r2SCAN+SOC run on Ba2FePbS6 in P4/mmm finished: density of states N(E) averaged over approximately E_F ± 0.2 eV = 0.525 states/eV per atom, maximum local spin moment = 3.197 Bohr magnetons, maximum absolute site-resolved orbital moment m_orb = 0.063 Bohr magnetons
r²SCAN run on Ni4Sn in R-3m finished: density of states N(E) averaged over approximately E_F ± 0.2 eV = 1.096 states/eV per atom, spin polarisation of the electronic states near the Fermi level = -64.46 %, Voigt–Reuss–Hill shear modulus = 44.53 GPa, isotropic Young's modulus in the Voigt–Reuss–Hill (VRH) scheme = 121.6 GPa, elastic stiffness constant C11 = 187.7 GPa, elastic stiffness constant C12 = 126.6 GPa
r2SCAN+rVV10 run on infinite-layer SrCuO₂, +2.25% shear strain between [110] and [001] finished: density of states N(E) averaged over approximately E_F ± 0.2 eV = 0.173 states/eV per atom, Fermi velocity averaged over the Fermi surface = 6.950 10⁵ m/s
HSE run on Co6CuAg in Pmm2, at 10 GPa (remark: doubtful: the cells may be in different spin or electronic states, so their differences needn't come from the stated change) finished: density of states N(E) averaged over approximately E_F ± 0.2 eV = 0.300 states/eV per atom, spin polarisation of the electronic states near the Fermi level = -25.01 %, maximum local spin moment = 2.067 Bohr magnetons
GGA-PBEsol run on gamma TiAl, +1% uniaxial strain along [001], other dimensions held finished: density of states N(E) averaged over approximately E_F ± 0.2 eV = 0.922 states/eV per atom, Fermi velocity averaged over the Fermi surface = 3.659 10⁵ m/s, strain energy per atom = 0.946 meV atom⁻¹, uniaxial stress (tension positive) = 1.772 GPa
GGA-PBEsol run on MgPd4Au4 in I4/mmm finished: density of states N(E) averaged over approximately E_F ± 0.2 eV = 0.435 states/eV per atom
DFT-LDA run on Ga1 P1 in P6₃/mmc finished: density of states N(E) averaged over approximately E_F ± 0.2 eV = 0.367 states/eV per atom, Fermi velocity averaged over the Fermi surface = 7.805 10⁵ m/s, energy relative to zinc blende = 357.2 meV atom⁻¹
r²SCAN run on Mn1 Nb1 Pt2 in I4/mmm (remark: not the ground state) finished: density of states N(E) averaged over approximately E_F ± 0.2 eV = 0.533 states/eV per atom, Fermi velocity averaged over the Fermi surface = 4.772 10⁵ m/s, spin polarisation of the electronic states near the Fermi level = -34.77 %, maximum local spin moment = 3.714 Bohr magnetons